Computed values

Q: What does r2SCAN+SOC give for holes in BN (boron nitride) (No. 187)?
A: The thermoelectric power at room temperature and a carrier density of 1e+18 cm⁻³ is 722 μV K⁻¹, the thermoelectric power at room temperature and a carrier density of 1e+19 cm⁻³ is 523 μV K⁻¹, the thermoelectric power at room temperature and a carrier density of 1e+20 cm⁻³ is 324 μV K⁻¹ and the thermoelectric power at room temperature and a carrier density of 1e+21 cm⁻³ is 122 μV K⁻¹.

Task: estimate the HSE06+SOC result for electrons in Cs<sub>2</sub>Ni<sub>3</sub>Se<sub>4</sub> (No. 69).
Answer: thermoelectric power at room temperature and a carrier density of 1e+18 cm⁻³ -608 μV K⁻¹, thermoelectric power at room temperature and a carrier density of 1e+19 cm⁻³ -411 μV K⁻¹, thermoelectric power at room temperature and a carrier density of 1e+20 cm⁻³ -231 μV K⁻¹ and thermoelectric power at room temperature and a carrier density of 1e+21 cm⁻³ -90 μV K⁻¹

Q: What does r2SCAN+SOC give for holes in BaZnP<sub>2</sub>O<sub>7</sub> (barium zinc diphosphate) (No. 2) (remark: The holes are so heavy that they may hop rather than move in bands, which the calculation assumes)?
A: The thermoelectric power at room temperature and a carrier density of 1e+18 cm⁻³ is 719 μV K⁻¹, the thermoelectric power at room temperature and a carrier density of 1e+19 cm⁻³ is 520 μV K⁻¹, the thermoelectric power at room temperature and a carrier density of 1e+20 cm⁻³ is 322 μV K⁻¹ and the thermoelectric power at room temperature and a carrier density of 1e+21 cm⁻³ is 125 μV K⁻¹.

Task: estimate the r2SCAN+SOC result for electrons in RbCa2Nb3O10 (P4/mmm).
Answer: thermoelectric power at room temperature and a carrier density of 1e+18 cm⁻³ -443 μV K⁻¹, thermoelectric power at room temperature and a carrier density of 1e+19 cm⁻³ -247 μV K⁻¹, thermoelectric power at room temperature and a carrier density of 1e+20 cm⁻³ -97 μV K⁻¹ and thermoelectric power at room temperature and a carrier density of 1e+21 cm⁻³ -21 μV K⁻¹